Task: estimate the PET-OMat-S (machine-learned potential) result for Al₂BN₃ in I-4m2.
Answer: cell volume V (Z = 2) 107.8 Å³

Task: estimate the LDA result for MgPd₅Ag₂ in I4/mmm.
Answer: cell volume V (16 atoms) 236.1 Å³

Q: What does PET-OMAD-S (machine-learned potential) give for BaYAs in I4/mmm?
A: The cell volume V is 328.0 Å³ and the number of formula units Z is 4.

Task: estimate the r2SCAN+rVV10 result for Mg₂Pd₃Au in Cmmm.
Answer: cell volume V (Z = 2) 187.1 Å³